Hf₂Nb₃N₄ (space group P3̄m1) by OFR2 → unit cell volume (Z = 1) 107.6 Å³
Co4MgGe (space group P-6m2) by MACE-MPA-0 (machine-learned potential) → unit cell volume 72.82 Å³, number of formula units Z 1
EuAu₆Si₃ (space group C2/m) by DFT-r2SCAN → unit cell volume 790.0 Å³, number of atoms in the cell 40
FeCo₂Al₃ (space group P4/mmm) by EAM (force field) → unit cell volume 78.84 Å³, number of atoms in the cell 6
C₁₂H₁₀N₂Te₂ (space group P1) by r2SCAN+D3(BJ)-ATM+SOC (remark: doubtful: the cell isn't fully relaxed) → unit cell volume (Z = 1) 308.1 Å³
Bi₂InTe₄ (space group R3̄m) by r2SCAN+rVV10 → unit cell volume (hexagonal axes, Z = 3) 699.1 Å³
Mo₃Pt (space group P2/m) by r2SCAN+SOC → unit cell volume 62.03 Å³, number of formula units Z 1, volume per atom 15.51 Å³
Sn₃Pb (space group I4̄2d) by MS2 → unit cell volume 444.8 Å³, number of atoms in the cell 16
HfTiSe₂S₄ (space group Pm) by r2SCAN+D4 → unit cell volume 165.4 Å³, number of formula units Z 1
TiPdAs (space group P6̄2m) by PET-OMat-S (machine-learned potential) → unit cell volume (9 atoms) 143.9 Å³, volume per atom 15.99 Å³
SnSbF₅ (space group Cc) by DFT-r2SCAN → unit cell volume (28 atoms) 475.7 Å³
La₃Pt₂Ga₃ (space group Cmcm) by DFT-r2SCAN → unit cell volume (32 atoms) 782.4 Å³
Sc₂In₂AlN₅ (space group Imm2) by SevenNet-0 (machine-learned potential) → unit cell volume 232.4 Å³, number of formula units Z 2, volume per atom 11.62 Å³
Ga₅Al₂P₂As₅ (space group R3m) by DFT-PBE → unit cell volume (hexagonal axes, Z = 3) 959.3 Å³, volume per atom 22.84 Å³
chalcopyrite BeGeAs₂ by PET-OMAD-S (machine-learned potential) → unit cell volume 313.7 Å³, number of atoms in the cell 16
Ca2Ni3O5 (space group Immm) by DFT-PBE → unit cell volume 225.8 Å³, number of atoms in the cell 20
CaZn₂As₂ (space group P3̄m1) by DFT-r2SCAN → unit cell volume 104.0 Å³, number of formula units Z 1
B2 AuCd by DFT-r2SCAN → unit cell volume (Z = 1) 37.66 Å³, volume per atom 18.83 Å³
InGa₃Al₂Sb₆ (space group Cm) by DFT-PBEsol → unit cell volume (24 atoms) 714.9 Å³
Sc₂Bi₂TeSe (space group P4mm) by PET-MAD-S 1.6 (machine-learned potential) → unit cell volume 157.5 Å³, number of atoms in the cell 6
In₂Ga₄O₉ (space group P3̄c1) by DFT-r2SCAN → unit cell volume (30 atoms) 318.9 Å³, volume per atom 10.63 Å³
Na₅LiCl₄Br₂ (space group C2) by DFT (LDA) → unit cell volume 506.2 Å³, number of formula units Z 2
Pb₂TiSnO₆ (space group Pmm2) by vdW-DF-cx → unit cell volume (10 atoms) 134.4 Å³
Pd₂ZnSi₂ (space group C2/m) by DFT-HSE06 → unit cell volume 160.0 Å³, number of atoms in the cell 10
MnFe4Co3 (space group Pmm2) by HSEsol (remark: doubtful: it relaxed to a cell whose proportions differ from the given one's by over 8%) → unit cell volume 94.06 Å³, number of formula units Z 1, volume per atom 11.76 Å³
ScCu₂AgGa₂ (space group P3̄m1) by DFT-r2SCAN → unit cell volume (Z = 1) 93.00 Å³
Ba₂NaIn (space group Fm3̄m) by DFT-r2SCAN → unit cell volume 671.1 Å³, number of formula units Z 4, volume per atom 41.95 Å³
FeZnGa (space group C2/m) by DFT-r2SCAN → unit cell volume 162.5 Å³, number of atoms in the cell 12
WZnAl₂ (space group I4̄m2) by DFT-PBEsol → unit cell volume (Z = 2) 115.0 Å³
DyTaB4 (space group P6/mmm) by DFT-r2SCAN → unit cell volume 61.74 Å³, number of formula units Z 1, volume per atom 10.29 Å³
ZrTiN₂ (space group P4/mmm) by PET-OMAD-S (machine-learned potential) → unit cell volume 42.61 Å³, number of formula units Z 1
NiPtBi₂ (space group P3̄m1) by DFT-HSE06 → unit cell volume (Z = 1) 83.43 Å³